Computed values

Within DFT-PBE, FeVO4 in F-43m is found to have an energy of formation of -1.9 eV per atom. When FeVO4 (P-1) is measured, the formation enthalpy is -277.72 kcal/mol (298 K).
Within DFT-PBEsol, the (010) surface of Pt2GeSi in P21/m (5.5 Å film) is found to have a surface energy of 1.5 J/m².
Within DFT-PBEsol, HfSiTe in P4/nmm is found to have a density of 8.78 g/cm³ and a states at Fermi level of 0.20 per eV per atom. In the lab, HfSiTe (P4/nmm) shows a density of 8.47 g/cm³ (calculated from lattice parameters).
Within optB88-vdW, LaAgAl2 in P4/nmm is found to have a lowest optical phonon at the zone centre (negative if imaginary) of -66.99 cm⁻¹.
alpha-Sn in Fd-3m (uniaxially strained by -1% along [111]) was studied in GFN1-xTB (tight binding), where its energy relative to the unstrained cell equals 0.815 meV/atom and its uniaxial stress, positive in tension equals -0.710 GPa.
Li5H in I4/mmm was studied in DFT (r2SCAN), where its net moment equals 0.0 μB per atom.
Within Boltzmann equation in r2SCAN, LaSi3N5 in P212121 is found to have a share of the lattice thermal conductivity that is tunnelling between modes at 300 K by the Boltzmann equation in r2SCAN of 7 %, a mean lattice thermal conductivity in r2SCAN at 300 K of 7.81 W/(m K) and a mean width of the phonons, as a share of their frequency, at 300 K by the Boltzmann equation in r2SCAN of 0.9 %. As measured, it has a thermal conductivity of 4.1 W/(m K) (ceramic).
BaB6 in Pm-3m was studied in DFT (r2SCAN), where its density equals 4.32 g/cm³, its energy above competing phases equals -503 meV/atom, its cohesive energy equals 6.10 eV/atom and its states at Fermi level equals 0.01 per eV per atom. When it is measured, the density is 4.25 g/cm³ (X-ray density).